At the r2SCAN level, Mg4InGa (C2/m) shows a color coordinate L* of 94, a redness (a*) of -1, a CIELAB yellow-blue coordinate b* of -1 and a chroma (C*ab) of 1. At the LDA level, ordered KMgSb₀.₅P₀.₅ (P4mm) (1:1 superlattice) (remark: doubtful: it includes the strain energy of another functional's geometry) shows a formation enthalpy of -0.6 eV/atom. At the r²SCAN+rVV10 level, C₁₃H₁₀CdCl₂N₆ (P1̄) shows a ΔE_hull of 182 meV atom⁻¹, a cohesive energy of 5.03 eV/atom and a crystal density of 2.00 g cm⁻³. According to r²SCAN+rVV10, Cs2(O2)Br (C2/m) has a cesium 5p occupation number per atom of 6.0, an occupied Cs 5p band center relative to the valence band maximum of -8.08 eV, a bromine 4p occupation number per atom of 5.8, an occupied Br 4p band center relative to the valence band maximum of -2.03 eV, an oxygen 2p occupation number per atom of 4.3 and an occupied O 2p band center relative to the valence band maximum of -4.23 eV.